formula; space group; system; functional; remark; result
Sr3GeO; Pnma; Ge vacancy, in the growth that favours it most; r2SCAN+rVV10 with HSE06 band edges; further charges may be stable; defect formation energy with EF halfway between the VBM and CBM 1.05 eV
monoclinic Bi2Pd2Sr; P21/m, #11; -; r2SCAN+rVV10; -; "r2SCAN+rVV10 work of adhesion Wad with α-Al₂O₃(0001) 1.18 J m⁻²; excess energy of the interface with α-alumina(0001) at the r²SCAN+rVV10 level 1.80 J m⁻²; wetting ratio on sapphire(0001) (r2SCAN+rVV10) 0.69"
Hf3SnO8; P2; Pm on Hf's site, site 1c at 0.5 0.5 0; r2SCAN with HSE06 band edges; -; FWHM at 300 K of the luminescence from electron capture by a centre of charge 0 0.66 eV
hexagonal Au2MgScSi2; P-6m2, #187; (11-20) facet, film thickness 6.3 Å; DFT (r2SCAN); -; "average nearest-neighbour interatomic distance 2.556 Å; distance between the top and bottom atomic planes of the slab 4.325 Å; minimum nearest-neighbour distance 2.453 Å"
orthorhombic IrSiTb; Pnma, #62; -; DFT (r2SCAN); -; electronic density of states N(EF) with SO coupling 0.36 per eV per atom
beta-AgO3V; Cm, #8; Vac_Ag, site at 0.3 0 0.91, multiplicity 2, Wyckoff letter a; r2SCAN with HSE06 band edges; further charges may be stable; "unpaired-electron count n_unp at a net charge of 0 1; unpaired-electron count n_unp at a net charge of -1 0.00"
rhombohedral O2RbSm; R-3m, #166; N_O; r2SCAN with HSE06 band edges; -; "E_ZPL (electron capture, initial charge 0) 2.55 eV; Franck-Condon shift dFC for capture of an electron by a center of charge 0 1.05 eV; average phonon energy ⟨ħω⟩ for electron trapping at a defect of charge 0 39 meV; Huang–Rhys factor (lower bound) for electron capture in the 0 charge state 26.8; classical CC-diagram barrier to nonradiative electron trapping by a defect of charge 0 0.53 eV; emission peak energy for radiative electron capture in charge state 0 1.50 eV"
tetragonal ordered Hf0.5Zr0.5Cu; P4mm, #99; -; DFT (r2SCAN); -; lowest optical-branch frequency at the BZ center (negative for an imaginary mode) 124.7 cm^-1
Nb6HI11; Pccn; -; r2SCAN+rVV10; -; "E above hull 0.0 meV per atom; cohesive energy (E_coh) 3.89 eV/atom; crystallographic density Dx 5.42 g/cm^3; heat of formation with spin-orbit effects included -0.596 eV/atom"
tetragonal Ga4Rh5Ti; P4/mmm, #123; -; DFT (r2SCAN); -; formation enthalpy -0.76 eV/atom
rhombohedral HSe2Ta; R3m, #160; -; DSH; -; calculated direct band gap 2.893 eV
hexagonal As2CeSr; P63/mmc, #194; -; r2SCAN+rVV10; -; mean energy of the filled arsenic 4p states measured from the valence band edge -1.29 eV